AlSc₄N₅ (C2/m, no. 12); PBE; volume of the conventional unit cell 219.4 Å³; number of formula units Z 2
AgPd₈Sr₃ (R3m, no. 160); r2SCAN; volume of the conventional unit cell (hexagonal axes, 36 atoms) 696.6 Å³